Calculated properties

Compound	Space group	System	Functional	Result
Be8Rb6O11	No. 2	-	DFT (r2SCAN)	hull distance 23 meV per atom; atomization energy per atom 5.01 eV/atom; mass per unit volume 3.42 g/cc
Sn4Pb2Pt2Ir3	No. 164	(0001) face, slab: large	RPBE	DFT-RPBE adsorption energy E_ads of H -0.12 eV; DFT-RPBE adsorption energy E_ads of O 1.20 eV; RPBE adsorption energy difference E_ads(H) − E_ads(O) -1.32 eV